ZrGe2 (space group P21/m); hybrid DFT (HSE06); volume of the conventional unit cell (6 atoms): 108.3 Å³
hexagonal iron mononitride (space group P6$_{3}$/mmc); DFT (r2SCAN); unit cell volume (4 atoms): 43.08 Å³; volume per atom: 10.77 Å³
tetragonal SnHgN$_{2}$ (space group I$\bar{4}$2d); DFT (PBEsol); unit cell volume (16 atoms): 255.8 Å³; volume per atom: 15.99 Å³
CdAgPO4 (space group I-4); MACE-MPA-0 (machine-learned potential); volume of the unit cell (Z = 2): 233.6 Å³
rhombohedral NaNCO (space group R3m); DFT (PBEsol); cell volume (hexagonal axes, Z = 3): 169.6 Å³
tetragonal CdBaSi (space group I4$_{1}$md); DFT (r2SCAN); cell volume (12 atoms): 355.9 Å³
tetragonal CrSc$_{2}$N$_{3}$ (space group I4/mmm); SevenNet-l3i5 (machine-learned potential) (remark: not the ground state); cell volume V (12 atoms): 128.1 Å³
CaAg2Se2 (space group P-3m1); DFT (r2SCAN); volume of the unit cell (Z = 1): 115.8 Å³
orthorhombic WMoO$_{5}$ (space group Amm2); DFT (PBEsol); unit cell volume (Z = 2): 183.5 Å³
orthorhombic Ti$_{2}$Hf$_{4}$SiGeO$_{16}$ (space group Pmmm); AM05; unit cell volume: 262.9 Å³; number of formula units Z: 1
tetragonal Zn$_{3}$AgZr$_{4}$ (space group P4/mmm); DFT (r2SCAN); volume of the unit cell: 151.0 Å³; number of formula units Z: 1; volume per atom: 18.87 Å³
tetragonal GaCsO$_{2}$ (space group I$\bar{4}$2d); DFT (r2SCAN); unit cell volume (16 atoms): 284.6 Å³; volume per atom: 17.79 Å³